Calculated properties

r²SCAN+U predicts that InPu$_2$Cl$_6$ (P$\bar{3}$1m) has a first-neighbor distance r(Pu–Cl) of 2.81 Å and a first-neighbor distance r(In–Cl) of 3.21 Å.
DFT (r2SCAN) gives CrNi6Zn3 (P21/m) a first-neighbor distance r(Ni–Zn) of 2.43 Å, a first-neighbor distance r(Ni–Ni) of 2.46 Å and a first-neighbor distance r(Cr–Ni) of 2.48 Å.